Computed values

Crystal & Space group & Functional & Result \\
\hline
Ga4SbAs3 & P-43m & DFT-PBEsol & cell volume 193.0 Å³; number of atoms in the cell 8 \\
LiBiTi2O6 & P4/mmm, tetragonal & SevenNet-0 (machine-learned potential) & volume of the unit cell (Z = 1) 117.6 Å³; volume per atom 11.76 Å³ \\
CsCl-type ScRh & - & PBE0 & volume of the conventional unit cell (2 atoms) 32.94 Å³ \\
VSnS4 & C2/m, monoclinic & DFT (LDA) & conventional cell volume 223.2 Å³; number of atoms in the cell 12; volume per atom 18.60 Å³ \\
LuNaSSe & I41md, tetragonal & DFT-r2SCAN & cell volume V (16 atoms) 360.6 Å³ \\
Ba2CuAl7 & P-4m2 & DFT (LDA) & conventional cell volume 217.4 Å³; number of atoms in the cell 10 \\
Rb3VO4 & P-43m, cubic & DFT-r2SCAN & volume of the conventional unit cell 181.2 Å³; number of atoms in the cell 8; volume per atom 22.65 Å³ \\
Hf2GeSiO8 & I-4m2, tetragonal & DFT-PBE & volume of the conventional unit cell (24 atoms) 277.3 Å³; volume per atom 11.55 Å³ \\
CsCl-type RuTa & - & DFT-PBEsol & unit cell volume 31.00 Å³; number of formula units Z 1; volume per atom 15.50 Å³ \\
FeCoSi & P-3m1, trigonal & PET-OMat-S (machine-learned potential) & volume of the conventional unit cell (Z = 2) 65.32 Å³ \\
V2H & P42 & DFT-r2SCAN & unit cell volume 116.4 Å³; number of atoms in the cell 12 \\
CoRh3Pt2Al8 & Cm, monoclinic & DFT-PBEsol & conventional cell volume (Z = 2) 402.8 Å³ \\